Formula  Symmetry  Theory  Result
Sr2AgCuSe2F2  P-4m2  DFT (r2SCAN)  average QTAIM charge of Ag 0.19 e; average QTAIM charge of Sr 1.63 e; average QTAIM charge of Cu 0.36 e; average QTAIM charge of Se -1.04 e; average QTAIM charge of F -0.87 e
Pd3PtAu  P21/c  DFT (r2SCAN)  average QTAIM charge of Pd 0.09 e; average QTAIM charge of Pt -0.16 e; average QTAIM charge of Au -0.10 e
HfAg$_4$Se$_4$  I$\bar{4}$2m, No. 121  r²SCAN+rVV10  average QTAIM charge of Ag 0.29 e; average QTAIM charge of Hf 1.90 e; average QTAIM charge of Se -0.77 e
YPd7Te2  I4/mmm  DFT (r2SCAN)  average QTAIM charge of Y 1.76 e; average QTAIM charge of Pd -0.32 e; average QTAIM charge of Te 0.25 e
VSnBa$_2$O$_6$  I4/mmm, No. 139  r²SCAN+U  average QTAIM charge of Ba 1.58 e; average QTAIM charge of Sn 2.55 e; average QTAIM charge of V 2.22 e; average QTAIM charge of O -1.32 e
MnYGeO$_5$  P$\bar{1}$, No. 2  r²SCAN+U  average QTAIM charge of Y 2.30 e; average QTAIM charge of Mn 1.87 e; average QTAIM charge of Ge 2.43 e; average QTAIM charge of O -1.32 e
VAg$_7$F$_{12}$  R$\bar{3}$, No. 148  DFT (r2SCAN)  average QTAIM charge of Ag 0.82 e; average QTAIM charge of V 2.51 e; average QTAIM charge of F -0.69 e
Zn$_4$PdMg  F$\bar{4}$3m, No. 216  DFT (r2SCAN)  average QTAIM charge of Mg 1.62 e; average QTAIM charge of Pd -0.87 e; average QTAIM charge of Zn -0.19 e